Computed values

| formula | symmetry | functional | result |
|---|---|---|---|
| rhombohedral Ni3N2 | R-3c | vdW-DF-cx | volume of the conventional unit cell (hexagonal axes, 30 atoms) 276.8 Å³ |
| BaO3 | Aea2 | vdW-DF3-opt2 | unit cell volume 268.4 Å³; number of atoms in the cell 16 |
| monoclinic ZnPaCl6 | C2/m | r2SCAN+rVV10 | unit-cell volume (Z = 2) 417.8 Å³ |
| BaMgZrTe4 | I-4 | r2SCAN+rVV10 | unit cell volume 533.4 Å³; number of atoms in the cell 14 |
| trigonal MgZn7S2O6 | P3m1 | r²SCAN | volume of the unit cell 216.3 Å³; number of formula units Z 1 |
| SbGaSe2Te | R3m | PET-OMAD-S+D3(BJ) (machine-learned potential) | unit cell volume (hexagonal axes) 358.0 Å³; number of formula units Z 3; volume per atom 23.87 Å³ |
| ZrTaRh2 | P4/mmm | optB88-vdW | volume of the unit cell 67.50 Å³; number of atoms in the cell 4 |
| BiRuO3 | R3m | SevenNet-l3i5 (machine-learned potential) | volume of the conventional unit cell (hexagonal axes) 204.2 Å³; number of atoms in the cell 15 |